HSE06 predicts that ordered PbSe0.5Te0.5 (space group P4/nmm) has a volume of the conventional unit cell of 256.6 Å³, a number of atoms in the cell of 8 and a volume per atom of 32.08 Å³.
PET-OMAD-S+D3(BJ) (machine-learned potential) predicts that Li2MgSnSe4 (lithium magnesium tin selenide) (space group P2/m) has a volume of the conventional unit cell of 154.0 Å³ and a number of atoms in the cell of 8.
GGA-PBEsol gives Ba3Lu4O9 (space group R3) a volume of the conventional unit cell (hexagonal axes) of 761.1 Å³ and a number of atoms in the cell of 48.
r²SCAN predicts that LuPd2Al intermetallic (space group P6_3/mmc) has a volume of the conventional unit cell of 143.8 Å³ and a number of atoms in the cell of 8.
r2SCAN+U predicts that Rb2Cu(CO3)2 (space group Fdd2) has a volume of the conventional unit cell (88 atoms) of 1363 Å³.
GGA-PBE predicts that WC-type tantalum(III) nitride has a volume of the conventional unit cell (Z = 1) of 21.95 Å³.
PET-OMat-S (machine-learned potential) gives AgAl intermetallic (space group P-3m1) a volume of the conventional unit cell of 68.33 Å³, a number of formula units Z of 2 and a volume per atom of 17.08 Å³.
r²SCAN predicts that lonsdaleite (carbon) has a volume of the conventional unit cell of 22.62 Å³ and a number of atoms in the cell of 4.
HSE06 predicts that AsTaO4 (space group Cm) has a volume of the conventional unit cell (12 atoms) of 168.9 Å³.
GGA-PBEsol gives ErMn2Si2 (erbium manganese silicide) (space group I4/mmm) a volume of the conventional unit cell of 149.8 Å³ and a number of atoms in the cell of 10.
r2SCAN+rVV10 gives NiAu2Zn3 (space group P4/mmm) a volume of the conventional unit cell of 84.35 Å³ and a number of atoms in the cell of 6.
PET-MAD-S 1.6 (machine-learned potential) predicts that CrVO4-type indium orthovanadate has a volume of the conventional unit cell of 326.3 Å³ and a number of formula units Z of 4.
r²SCAN gives AuGe4 (gold germanide) (space group Ccce) a volume of the conventional unit cell of 380.3 Å³ and a number of formula units Z of 4.
r²SCAN predicts that Ta6Nb intermetallic (space group R-3) has a volume of the conventional unit cell (hexagonal axes) of 379.1 Å³ and a number of atoms in the cell of 21.
BEEF-vdW predicts that Li4IrO4 (space group I4/m) (remark: not the ground state) has a volume of the conventional unit cell (18 atoms) of 194.8 Å³.
r²SCAN predicts that InZnNO (space group Pmc2_1) has a volume of the conventional unit cell of 109.4 Å³, a number of atoms in the cell of 8 and a volume per atom of 13.67 Å³.
GGA-PBEsol predicts that Na5Cd2As3 (sodium cadmium arsenide) (space group I4/mmm) has a volume of the conventional unit cell (20 atoms) of 466.0 Å³.
LDA predicts that Al4P3N (space group P-43m) has a volume of the conventional unit cell of 135.4 Å³ and a number of atoms in the cell of 8.
r²SCAN predicts that CoIn2 intermetallic (space group P4/mmm) has a volume of the conventional unit cell of 57.51 Å³ and a number of atoms in the cell of 3.
r²SCAN gives iron(III) oxyhydroxide (space group I4_1md) a volume of the conventional unit cell (Z = 8) of 315.2 Å³ and a volume per atom of 9.850 Å³.
r2SCAN+rVV10 predicts that MgCrAs (space group P4/nmm) has a volume of the conventional unit cell of 104.6 Å³ and a number of formula units Z of 2.
PET-OMAD-S (machine-learned potential) predicts that SnSi2CGe2 (space group Imm2) has a volume of the conventional unit cell (Z = 2) of 228.3 Å³.
r²SCAN predicts that IrPd2NiSi4 (iridium palladium nickel silicide) (space group Pm) has a volume of the conventional unit cell (Z = 1) of 112.0 Å³.
GGA-PBEsol predicts that B3P2Sb (space group Cmc2_1) has a volume of the conventional unit cell (24 atoms) of 323.4 Å³.
GGA-PBE gives SnReS4 (tin rhenium sulfide) (space group Imma) a volume of the conventional unit cell of 554.7 Å³ and a number of formula units Z of 4.
HSE06 gives ordered Cd0.75Hg0.25S0.5Se0.5 (space group R3m) a volume of the conventional unit cell (hexagonal axes, 24 atoms) of 656.6 Å³.
r2SCAN+rVV10 gives HfNbSe4 (hafnium niobium selenide) (space group P-3m1) a volume of the conventional unit cell of 283.7 Å³, a number of formula units Z of 2 and a volume per atom of 23.64 Å³.
GGA-PBEsol predicts that CoNi2Ga3 (space group P4/mmm) has a volume of the conventional unit cell of 70.37 Å³, a number of atoms in the cell of 6 and a volume per atom of 11.73 Å³.
AM05 gives Hf3Zr3GaBi2 intermetallic (space group P-62m) a volume of the conventional unit cell of 195.3 Å³ and a number of atoms in the cell of 9.
GGA-PBEsol predicts that Pb2CdSnS4 (lead cadmium tin sulfide) (space group Pmm2) has a volume of the conventional unit cell (Z = 1) of 189.3 Å³ and a volume per atom of 23.67 Å³.
optB88-vdW gives Cu2WS4 (space group P-42m) a volume of the conventional unit cell of 157.1 Å³ and a number of atoms in the cell of 7.
r²SCAN gives La2YAs2 (lanthanum yttrium arsenide) (space group P4/mbm) a volume of the conventional unit cell of 274.7 Å³ and a number of atoms in the cell of 10.